Task: estimate the DFT-LDA result for Ta2NbMo3 [R-3m].
Answer: volume of the unit cell (hexagonal axes, 18 atoms) 302.5 Å³ and volume per atom 16.80 Å³

Q: What does GGA-PBEsol give for TiFe5Co3 [Imm2] (remark: doubtful)?
A: The volume of the unit cell is 203.2 Å³ and the number of atoms in the cell is 18.

Q: What does PET-OMat-S (machine-learned potential) give for CsHS [I4/m, tetragonal]?
A: The volume of the unit cell (24 atoms) is 659.1 Å³ and the volume per atom is 27.46 Å³.

Task: estimate the vdW-DF result for Sr3MgO [Pm-3m, cubic].
Answer: volume of the unit cell 151.6 Å³ and number of formula units Z 1

Task: estimate the r²SCAN result for LaCuAl [P-6m2, hexagonal].
Answer: volume of the unit cell 68.76 Å³ and number of atoms in the cell 3

Q: What does optB86b-vdW give for FeGa3 [P42/mnm]?
A: The volume of the unit cell (16 atoms) is 253.0 Å³.

Q: What does r2SCAN+rVV10 give for MoTi2Se6 [C2/m]?
A: The volume of the unit cell is 381.8 Å³ and the number of atoms in the cell is 18.

Task: estimate the GGA-PBEsol result for HfSiO4 [I4_1/amd, tetragonal].
Answer: volume of the unit cell (24 atoms) 258.4 Å³ and volume per atom 10.76 Å³

Task: estimate the r2SCAN+U result for LiNiMnO4 [Imma].
Answer: volume of the unit cell 268.0 Å³ and number of formula units Z 4

Q: What does PET-OMAD-S (machine-learned potential) give for rock-salt GaN [Fm-3m]?
A: The volume of the unit cell (8 atoms) is 75.28 Å³.

Task: estimate the PET-OMat-S (machine-learned potential) result for Ti3WN2 [Imm2, orthorhombic].
Answer: volume of the unit cell 150.0 Å³ and number of formula units Z 2

Task: estimate the MACE-MPA-0 (machine-learned potential) result for Ge3N4 [I-43d, cubic].
Answer: volume of the unit cell 329.9 Å³ and number of formula units Z 4

Task: estimate the r2SCAN+D4 result for WS2 [P-6m2, hexagonal].
Answer: volume of the unit cell (Z = 1) 59.61 Å³ and volume per atom 19.87 Å³

Task: estimate the r2SCAN+D3(BJ) result for Sb4S3Se2Te [P3m1, trigonal].
Answer: volume of the unit cell 268.0 Å³, number of formula units Z 1 and volume per atom 26.80 Å³

Q: What does r2SCAN+rVV10 give for MgZrSe3 [R-3, rhombohedral]?
A: The volume of the unit cell (hexagonal axes, Z = 6) is 719.4 Å³.

Task: estimate the r2SCAN+rVV10 result for CaSnN2 [I4_1/amd, tetragonal].
Answer: volume of the unit cell (Z = 4) 211.5 Å³ and volume per atom 13.22 Å³

Q: What does r2SCAN+rVV10 give for Mg2CdSb2 [P3m1]?
A: The volume of the unit cell is 130.3 Å³, the number of atoms in the cell is 5 and the volume per atom is 26.07 Å³.

Q: What does GGA-PBEsol give for GeSi3 [P2/m, monoclinic]?
A: The volume of the unit cell is 164.7 Å³ and the number of formula units Z is 2.

Q: What does MACE-MPA-0 (machine-learned potential) give for BaPbSn2O6 [P4/mmm, tetragonal]?
A: The volume of the unit cell is 143.3 Å³ and the number of atoms in the cell is 10.

Task: estimate the Stillinger-Weber (force field) result for Hg3SSe2 [I-4m2, tetragonal].
Answer: volume of the unit cell (Z = 2) 325.1 Å³

Q: What does r²SCAN give for matlockite-type SrClF?
A: The volume of the unit cell (6 atoms) is 118.7 Å³.

Q: What does SevenNet-0 (machine-learned potential) give for PbCu2O3 [P2/m]?
A: The volume of the unit cell (Z = 1) is 84.61 Å³.

Task: estimate the r²SCAN result for Ca4CuO5 [I4/m, tetragonal].
Answer: volume of the unit cell (Z = 2) 259.8 Å³

Q: What does vdW-DF-cx give for CaNiAgSi2 [F222, orthorhombic]?
A: The volume of the unit cell (20 atoms) is 342.0 Å³.